Compound & Space group & System & Theory & Index of refraction at 193 nm & Optical constant k at λ = 193 nm \\
\hline
PdPtCu$_{2}$O$_{4}$ & #10 & -3% uniaxial strain along [001] & BEEF-vdW & 0.958 & 1.142 \\